Simulation summary

1. nitratine (NaNO₃) in R3̄c: DFT-LDA electron effective mass m* 2.42 m₀
2. trigonal TiTa₃Al₂C₂ in P3m1: SevenNet-l3i5 (machine-learned potential) ΔHf -0.6 eV/atom
3. trigonal SiSSe in P3m1, 2D sheet, 2-layer: PBE+D3(BJ) cleavage energy Ecl 0.4 J m-2
4. triclinic CsSb(SO₄)₂ in P1: r²SCAN+rVV10 net spin moment 0.0 μB per atom